* monoclinic LiVSiO5 [C2]: r2SCAN+U formation energy -2.59 eV/atom
* FeB-type zirconium monosilicide: r²SCAN formation energy -0.98 eV/atom [experiment: formation enthalpy = -35.3 kcal/mol (B27, 298 K)]
* orthorhombic CsMn4AsTe3 [Cmcm]: r2SCAN+rVV10 formation energy -0.69 eV/atom
* CsCaBr2Cl [Pnma]: GGA-PBE formation energy -2.09 eV/atom
* triclinic TaSe2I2 [P-1]: HSE06+D3 formation energy -0.59 eV/atom
* trigonal MgAl2Ge2 [P-3m1]: GGA-PBEsol formation energy -0.10 eV/atom
* orthorhombic PoOBr2 [Cmcm]: r2SCAN+rVV10 formation energy -0.69 eV/atom
* cubic NbW3 [Pm-3m]: GGA-PBE formation energy 0.51 eV/atom